Calculated properties

1. Ir4GeSi3 (R3): MACE-MPA-0 (machine-learned potential) unit cell volume (hexagonal axes) 325.3 Å³, number of atoms in the cell 24, volume per atom 13.56 Å³
2. δ-ZrH2 (Fm-3m): MACE-MPA-0 (machine-learned potential) unit cell volume (Z = 4) 111.7 Å³
3. Mg3ZnZr4Rh4 (No. 107): MACE-MPA-0 (machine-learned potential) unit cell volume 427.7 Å³, number of atoms in the cell 24
4. SrCdSi (No. 194): PET-OMat-S (machine-learned potential) unit cell volume 162.2 Å³, number of formula units Z 2